When rhombohedral Sr3Ta4O12F2 [R-3m, rhombohedral] is calculated with DFT-HSE06, the net magnetic moment is 0.00 μB/formula unit.
When orthorhombic Fr2SnAs2 [Ibam, orthorhombic] is calculated with r2SCAN+rVV10, the net magnetic moment is 0.00 μB/formula unit.
We ran HSEsol on orthorhombic Zr11VO24 [Pmm2, orthorhombic] and found that its net magnetic moment is 1.00 μB/formula unit.
When tetragonal rubidium orthosilicate (Rb4SiO4) [I-4, tetragonal] is calculated with DFT-r2SCAN, the net magnetic moment is 0.00 μB/formula unit.
We ran r2SCAN+rVV10 on wurtzite GaAs [P63mc] and found that its net magnetic moment is 0.00 μB/formula unit.
We ran DFT-r2SCAN on trigonal Fe10Co3Si11 [P3, trigonal] and found that its net magnetic moment is 15.28 μB/formula unit.
We ran DFT-r2SCAN on orthorhombic WMo [Cmmm, orthorhombic] and found that its net magnetic moment is 0.00 μB/formula unit.
We ran DFT-r2SCAN on orthorhombic barium rhodate (BaRhO3) [Pnma, orthorhombic] (remark: the magnetic order is undecided) and found that its net magnetic moment is 0.00 μB/formula unit.